Computed values

| Compound | Symmetry | Functional | Remark | Result |
|---|---|---|---|---|
| S4 Se1 Zn5 | R3m | HSE03 | - | unit cell volume (hexagonal axes) 618.8 Å³; number of formula units Z 3 |
| ZnGaAsS | Pmn21 | r2SCAN | - | unit cell volume 169.6 Å³; number of formula units Z 2 |
| Co2 Ge2 Si1 | P-3m1 | BLYP | - | unit cell volume (5 atoms) 71.94 Å³; volume per atom 14.39 Å³ |
| Ge4 Ni2 Pt1 Ru1 | Pm | PET-OMat-S (machine-learned potential) | - | unit cell volume (8 atoms) 120.2 Å³ |
| Hf1 Ni1 S3 | Cmcm | r2SCAN+rVV10 | - | unit cell volume 781.6 Å³; number of atoms in the cell 40 |
| Ni1 S4 V2 | Fd-3m | PBEsol | - | unit cell volume (56 atoms) 856.8 Å³ |
| Ni7Ge | Pmm2 | r2SCAN | doubtful | unit cell volume 86.43 Å³; number of atoms in the cell 8; volume per atom 10.80 Å³ |
| Ca2 Pd9 Zr1 | P4/mmm | r2SCAN | - | unit cell volume 200.9 Å³; number of formula units Z 1 |
| Co2 Mg1 Sc3 | P4/mmm | r2SCAN+rVV10 | - | unit cell volume (6 atoms) 109.2 Å³; volume per atom 18.20 Å³ |
| As1 C2 Se1 Sn4 | P-6m2 | PBEsol | - | unit cell volume (Z = 1) 147.7 Å³ |
| Ba1 Np1 O6 Sc1 | P-31c | r2SCAN | - | unit cell volume (18 atoms) 300.8 Å³ |
| C1 Pb1 Si1 Sn1 | P3m1 | rev-vdW-DF2 | - | unit cell volume 167.1 Å³; number of atoms in the cell 8; volume per atom 20.89 Å³ |
| Hg1 Mg1 S3 Zn1 | Cm | HSE06 | - | unit cell volume (Z = 4) 547.5 Å³; volume per atom 22.81 Å³ |
| F5 Sb1 Sr1 | Pbcm | r2SCAN | - | unit cell volume (Z = 4) 433.4 Å³ |
| Al5 As4 Sb1 | I-4 | HSE06 | - | unit cell volume 480.5 Å³; number of atoms in the cell 20 |
| Sc3Al2N5 | I4/mmm | PET-OMat-S+D3(BJ) (machine-learned potential) | - | unit cell volume 204.3 Å³; number of formula units Z 2 |
| Ga1 In2 La3 | P-3m1 | PBEsol | - | unit cell volume (Z = 1) 169.5 Å³ |
| InGa7 | I4/mmm | PET-OMat-S (machine-learned potential) | doubtful: it relaxed to a cell whose proportions differ from the given one's by over 8% | unit cell volume 325.7 Å³; number of atoms in the cell 16 |
| Ge1 Mg1 Sb2 | R3m | MACE-MPA-0 (machine-learned potential) | - | unit cell volume (hexagonal axes) 393.1 Å³; number of formula units Z 3 |
| P1 Pt2 Zr6 | P-62m | r2SCAN | - | unit cell volume 178.5 Å³; number of atoms in the cell 9 |
| Ba2AgAu4Sn3 | P-4m2 | r2SCAN | - | unit cell volume (10 atoms) 258.2 Å³; volume per atom 25.82 Å³ |
| S1 Se1 Sr2 | R-3m | r2SCAN+rVV10 | - | unit cell volume (hexagonal axes) 345.2 Å³; number of formula units Z 3 |
| cubic Laves phase MgCu2 | - | PBEsol, at 300 K with vibrations, on the crystal relaxed again in that | - | unit cell volume (Z = 8) 338.9 Å³ |
| Fe1 Mn1 O6 Sb2 | Cm | PBE | - | unit cell volume (20 atoms) 271.6 Å³; volume per atom 13.58 Å³ |